DFT results

Q: What does r2SCAN with HSE06 band edges give for the point defect N$_{O}$ in zinc diselenite (Pbcn) (4c site at fractional coordinates (0, 0.43, 0.25), chemical potentials from the compound's predicted decomposition products)?
A: The formation energy at the VBM for charge state +3 is 1.49 eV, the formation energy at the VBM for charge state +2 is 2.32 eV, the formation energy at the VBM for charge state 0 is 3.90 eV and the formation energy at the VBM for charge state -1 is 5.20 eV.

Q: What does r2SCAN with HSE06 band edges give for interstitial H in In2S3 (I41/amd) (in the growth that favours it most)?
A: The formation energy at the VBM for charge state +1 is -0.64 eV, the formation energy at the VBM for charge state 0 is 1.21 eV and the formation energy at the VBM for charge state -1 is 3.73 eV.

Task: estimate the r2SCAN with HSE06 band edges result for the point defect Vac$_{O}$ in VMgAgO$_4$ (Pnma) (4c site at fractional coordinates (0.38, 0.25, 0.71), chemical potentials from the compound's predicted decomposition products) (remark: further charges may be stable).
Answer: formation energy at the VBM for charge state 0 3.61 eV, formation energy at the VBM for charge state -1 6.89 eV and formation energy at the VBM for charge state -2 11.51 eV

Q: What does r2SCAN with HSE06 band edges give for the point defect Te$_{Zn}$ in Zn$_5$TeSe$_4$ (I-4m2) (at (0, 0, 0.19), Wyckoff 4e, for the growth condition that minimizes the defect's E$_f$) (remark: further charges may be stable)?
A: The formation energy at the VBM for charge state +2 is 1.12 eV, the formation energy at the VBM for charge state +1 is 1.47 eV, the formation energy at the VBM for charge state 0 is 2.16 eV, the formation energy at the VBM for charge state -1 is 3.97 eV and the formation energy at the VBM for charge state -2 is 5.77 eV.